Within r2SCAN+DMFT at 600 K with a fixed double counting, Zr6MnTe2 (space group P-62m, no. 189) (double counting: fixed, bands: r2scan, kelvin: 600) is found to have a magnetic ions' share of the states at the poorer edge of the gap by DMFT, taken as 0 if there is no gap or a wide band sets it of 0.00 %.
Mn3Ir5 (space group Cmmm, no. 65) was studied in PBEsol+DMFT at 600 K with a fixed double counting, where its magnetic ions' share of the states at the poorer edge of the gap by DMFT, taken as 0 if there is no gap or a wide band sets it equals 0.00 %.
MnCo3Si4 (space group R3, no. 146) was studied in PBEsol+DMFT at 600 K with a fixed double counting, where its magnetic ions' share of the states at the poorer edge of the gap by DMFT, taken as 0 if there is no gap or a wide band sets it equals 0.00 % and its mean lasting moment of the Mn atoms by DMFT equals 0.48 μB.
Within PBEsol+DMFT at 600 K with a fixed double counting, Fe5Pd (space group P-3m1, no. 164) (double counting: fixed, bands: pbesol, kelvin: 600) is found to have a magnetic ions' share of the states at the poorer edge of the gap by DMFT, taken as 0 if there is no gap or a wide band sets it of 0.00 % and a mean lasting moment of the Fe atoms by DMFT of 2.20 μB.
Within PBEsol+DMFT at 600 K with a fixed double counting, Mn2VGa (space group Fm-3m, no. 225) (double counting: fixed, bands: pbesol, kelvin: 600) is found to have a magnetic ions' share of the states at the poorer edge of the gap by DMFT, taken as 0 if there is no gap or a wide band sets it of 0.00 %.
Hf2Nb2Mn6GaAl (space group P3m1, no. 156) (double counting: fixed, bands: r2scan, kelvin: 600) was studied in r2SCAN+DMFT at 600 K with a fixed double counting, where its magnetic ions' share of the states at the poorer edge of the gap by DMFT, taken as 0 if there is no gap or a wide band sets it equals 0.00 %.
Within r2SCAN+DMFT at 600 K with a fixed double counting, MnFe4Ga (space group P-1, no. 2) is found to have a magnetic ions' share of the states at the poorer edge of the gap by DMFT, taken as 0 if there is no gap or a wide band sets it of 0.00 % and a mean lasting moment of the Mn atoms by DMFT of 2.62 μB.
Within PBEsol+DMFT at 600 K with a fixed double counting, ordered FeAs0.5P0.5 (space group P2_1/m, no. 11) (double counting: fixed, kelvin: 600) is found to have a magnetic ions' share of the states at the poorer edge of the gap by DMFT, taken as 0 if there is no gap or a wide band sets it of 0.00 %.
Within PBEsol+DMFT at 600 K with a fixed double counting, Ti2Mn3Si (space group R-3m, no. 166) (double counting: fixed, bands: pbesol, kelvin: 600) is found to have a magnetic ions' share of the states at the poorer edge of the gap by DMFT, taken as 0 if there is no gap or a wide band sets it of 0.00 %.
Within PBEsol+DMFT at 600 K with a fixed double counting, FeNi8 (space group I4/mmm, no. 139) is found to have a magnetic ions' share of the states at the poorer edge of the gap by DMFT, taken as 0 if there is no gap or a wide band sets it of 0.00 % and a mean lasting moment of the Fe atoms by DMFT of 2.53 μB.
TiMnSi (space group Pnma, no. 62) (double counting: fixed, bands: pbesol, kelvin: 600) was studied in PBEsol+DMFT at 600 K with a fixed double counting, where its magnetic ions' share of the states at the poorer edge of the gap by DMFT, taken as 0 if there is no gap or a wide band sets it equals 0.00 %.
Within PBEsol+DMFT at 600 K with a fixed double counting, Nb2Cr2C3 (space group P4/mmm, no. 123) (double counting: fixed, bands: pbesol, kelvin: 600) is found to have a magnetic ions' share of the states at the poorer edge of the gap by DMFT, taken as 0 if there is no gap or a wide band sets it of 0.00 %.
perovskite CaMoO3 (double counting: following, kelvin: 600) was studied in r2SCAN+DMFT at 600 K, where its magnetic ions' share of the states at the poorer edge of the gap by DMFT, taken as 0 if there is no gap or a wide band sets it equals 0.00 %.
LaCoSb2 (space group P4/nmm) (double counting: fixed, bands: r2scan, kelvin: 600) was studied in r2SCAN+DMFT at 600 K with no U on the anions and a fixed double counting, where its magnetic ions' share of the states at the poorer edge of the gap by DMFT, taken as 0 if there is no gap or a wide band sets it equals 0.00 %.
Ti2Mn3Al (space group C2/m, no. 12) (double counting: fixed, bands: pbesol, kelvin: 600) was studied in PBEsol+DMFT at 600 K with a fixed double counting, where its magnetic ions' share of the states at the poorer edge of the gap by DMFT, taken as 0 if there is no gap or a wide band sets it equals 0.00 %.
Mg2Pd6Ag (space group P4_2/mnm, no. 136) was studied in r2SCAN+DMFT at 600 K with a fixed double counting, where its magnetic ions' share of the states at the poorer edge of the gap by DMFT, taken as 0 if there is no gap or a wide band sets it equals 0.00 %.